DFT results

Calculations on rhombohedral NaPb2PuO6 (space group R3, #146) with r2SCAN yield a computed band gap of 1.56 eV.
With r2SCAN, we obtain for Mg2Al3B10 (space group P6/mmm) a volume of 8.8 Å³ per atom.
Calculations on L10 NiFe (space group P4/mmm, #123) (+6.75% shear strain between [001] and [110]) with PBEsol yield a mean distance to the nearest neighbour of 2.399 Å, a shortest distance from Ni to its first shell of neighbours of 2.399 Å and a longest distance from Ni to its first shell of neighbours of 2.566 Å.
Calculations on trigonal Hf3InCN (space group P-3m1, #164) with r2SCAN yield a field gradient Vzz (In) of -23.5 ×10²¹ V/m², a field gradient's asymmetry (In) of 0.00, a quadrupole coupling size (In) of 439 MHz, a highest NQR line (In) of 73.1 MHz, a field gradient Vzz (C) of 0.63 ×10²¹ V/m² and a field gradient's asymmetry (C) of 0.00.
Calculations on cubic MgTiCuZn (space group F-43m, #216) with r2SCAN yield a lowest optical phonon at the zone centre (negative if imaginary) of 127.2 cm⁻¹.
Calculations on the orthorhombic Sr2Fe3O3Se2 (100) surface (space group Pbam, #55) (Fe-terminated, with O beneath, from the bulk band edges) with HSE06 yield a surface ionization energy of 4.42 eV.
With PBEsol, we obtain for the cubic NdIr2 (331) surface (space group Fd-3m, #227) a work function of 3.57 eV.
Calculations on a nanosheet of rhombohedral La2PbI2 (space group R-3m, #166) (2 layers) with r²SCAN+D3(BJ) yield a cleavage energy of 0.20 J/m².